Task: estimate the r2SCAN meta-GGA result for Y5Au4Ga (P4/mmm, no. 123) (remark: metallic, and in good metals electrons carry most of the heat).
Answer: bulk modulus divided by modulus of rigidity 2.51, compressional wave velocity 3.80 km/s, transverse wave speed cT 1.94 km/s, mean sound velocity vm 2.17 km/s, characteristic Debye temperature Θ 227 K and theoretical minimum κL 0.53 W/m·K

Task: estimate the r2SCAN meta-GGA result for ScMn2B2 (I4/mmm) (remark: metallic, and in good metals electrons carry most of the heat).
Answer: bulk modulus divided by modulus of rigidity 1.19, compressional wave velocity 7.57 km/s, transverse wave speed cT 4.76 km/s, mean sound velocity vm 5.24 km/s, characteristic Debye temperature Θ 702 K and theoretical minimum κL 1.9 W/m·K